First-principles data

monoclinic S3Sb2 (space group C2/m), S interstitial (S_i) by HSE06 (remark: further charges may be stable) → E(0/+2) - E_VBM 0.71 eV, E_CBM - E(0/+2) 1.05 eV, E(-2/0) - E_VBM 0.81 eV, E_CBM - E(-2/0) 0.96 eV
rhombohedral Se2Te (space group R-3m), isolated sheet, 2-layer by HISS → theoretical electronic band gap 0.87 eV
tetragonal BeMgO4Zn2 (space group I-42m), absolute temperature 600 K by r2SCAN → lattice thermal conductivity along the a axis within a single 100 nm grain 9.3 W/mK, intragranular κ_lat along the b axis (grain size 100 nm) 9.3 W/mK, lattice contribution to the thermal conductivity along c within one grain of size 100 nm 7.1 W/mK
trigonal Al5As5GaSb (space group P3m1), neutral As-on-Al antisite (AsAl) (site 1 of 5), 48-atom cell, μi = μi(pure element) by LDA (remark: doubtful: it includes the strain energy of another functional's geometry) → energy of formation 2.12 eV
monoclinic C12H17NS2 (space group P21) by r2SCAN+rVV10 → atomic volume 9.0 Å³/atom
moganite (O2Si), -3% [100] uniaxial strain by PBEsol (remark: doubtful) → mh* (harmonic average over directions) 3.081 m_0
Mg3Cd2ZnTe6 (space group P3m1) by r2SCAN → minimum optical phonon frequency ω_min at the Γ point (imaginary modes negative) 20.17 cm^-1
monoclinic CaF5Ga (space group C2/c) by r2SCAN → ΔHf -3.48 eV per atom
Bi(01-12)/1L-MoS2 junction by r2SCAN+rVV10 → unrelaxed work of separation W_sep 0.362 J m⁻², contact work function 4.225 eV
tetragonal F8Fr3Po (space group I-42m) by r2SCAN → atomic volume 21.6 Å³/atom
monoclinic Cr3FeP4 (space group Pm) by r2SCAN → 11 component of the elastic stiffness tensor in Voigt notation 247 GPa, 12 component of the elastic stiffness tensor in Voigt notation 48.1 GPa, 13 component of the elastic stiffness tensor in Voigt notation 66.2 GPa, 22 component of the elastic stiffness tensor in Voigt notation 180 GPa, 23 component of the elastic stiffness tensor in Voigt notation 66.3 GPa, 33 component of the elastic stiffness tensor in Voigt notation 248 GPa
hexagonal InN3Ti4 (space group P63/mmc), P-for-N substitution (PN) (site 2 of 2), 4.17% P doping by r2SCAN (remark: doubtful: differences from other cells or methods may come from unequal k-meshes, smearings or other settings) → c 23.93 angstrom
monoclinic FeMn5 (space group C2/m) by r2SCAN → bulk modulus B0 90 GPa
AuSb2S2 (space group P21/m) by r2SCAN + SOC (remark: The undoped crystal's own electrons and holes change the coefficient by 10 μV/K or more up to 10²¹ per cm³ at 300 K, up to 10²¹ at 600 K and up to 10²¹ at 900 K, and the second set's often at heavier doping and lower temperature too. Those values hang on the overlap, and on giving electrons and holes the same relaxation time. r2SCAN can close a real gap. HSE06 gives these bands no gap) → intrinsic Seebeck coefficient along the direction of highest electrical conductivity at 300 K -1 μV K⁻¹, intrinsic Seebeck coefficient along the direction of highest electrical conductivity at 600 K -2 μV K⁻¹, intrinsic Seebeck coefficient along the direction of highest electrical conductivity at 900 K -1 μV K⁻¹, thermopower S at 300 K (undoped, direction of second-highest electrical conductivity) 23 μV K⁻¹, thermopower S at 600 K (undoped, direction of second-highest electrical conductivity) 35 μV K⁻¹, thermopower S at 900 K (undoped, direction of second-highest electrical conductivity) 41 μV K⁻¹
tetragonal Sn2Y3 (space group P4/mbm) by r2SCAN → density ρ 5.86 g/cm³
NbSe2Cl2 (space group C2/m) by r2SCAN+D3(BJ)-ATM+SOC → theoretical electronic band gap 0.92 eV
melt-quenched amorphous Si0.8B0.2O0.44N0.97 by r2SCAN+rVV10 (remark: a learned potential made the glass) → mean Born charge of B 2.12 e, mean Born charge of N -2.26 e, mean Born charge of O -1.88 e, mean Born charge of Si 3.27 e
orthorhombic NaO8Ta3 (space group Ibam), N-for-O substitution (NO), Wyckoff site 16k, x = 0.19, y = 0.36, z = 0.3 by r2SCAN with HSE06 band edges (remark: further charges may be stable) → emission bandwidth at 300 K for electron capture by a center of charge 0 0.65 eV
rhombohedral BaGa4IrRh2 (space group R-3m) by r2SCAN → ρλ figure of merit along the worst transport axis 105 ×10⁻¹⁶ Ω m²
monoclinic BrHIK (space group Pm) by r2SCAN shifted to the HSE06 gap + SOC → n∞ 1.70, ε_inf 2.88, refractive index at a wavelength of 589 nm 1.74, long-wavelength refractive-index anisotropy 0.295, optical birefringence at 589 nm 0.341, νd 23
hexagonal NiSn (space group P63/mmc) by r2SCAN → net magnetization 0.00 μB/atom
Pb3UO6 (space group Pnma) by HSE06 → theoretical electronic band gap 2.85 eV
cubic H6KRuY (space group F-43m) by HSE06 → theoretical electronic band gap 3.67 eV
tetragonal Cd4PdPt (space group P4/mmm) by r2SCAN → density ρ 9.581 g/cm³, average nearest-neighbour interatomic distance 2.764 angstrom, a-axis length 4.507 angstrom, c 6.409 angstrom, mean Cd-site bond distance (CN = 4) 2.765 angstrom
PtTcO4 (space group I41md), (100) surface by r2SCAN → surface energy 1.15 J m⁻²
CaMgAg4 (space group F-43m) by PBEsol → electrical resistivity at 300 K 11.0 μΩ cm
hexagonal CrSb(10-10) on D03 LaMg3(100) by r2SCAN+rVV10 → W_sep 2.30 J m⁻², shortest distance across the interface 2.70 angstrom, work function of CrSb minus that of LaMg3 1.98 eV
CdS2Zn, (110)-oriented slab, thickness ≈ 10 Å, indexed as {21-30} in the underlying hexagonal cell, O substituted for the outermost S by HISS → conduction band minimum below the vacuum level 3.60 eV
triclinic Ba3O9Pb2Te (space group P-1) by r2SCAN → tellurium electric field gradient (Vzz) 3.75 ×10²¹ V/m², (Vxx − Vyy)/Vzz at the Te site 0.09
tetragonal CdGe2Ho2 (space group P4/mbm) by r2SCAN → color coordinate L* 76, CIE a* -2, yellowness (b*) -1, chroma (C*ab) 2
CaSnSeTe (space group Pmm2) by HSE06 → theoretical minimum direct band gap 0.694 eV
tetragonal BaPtRhSn2 (space group P4/nmm) by r2SCAN → modulus of the Rh atomic spin moment with SO coupling 0.15 Bohr magnetons, total spin magnetic moment with spin-orbit coupling 0.17 μB per formula unit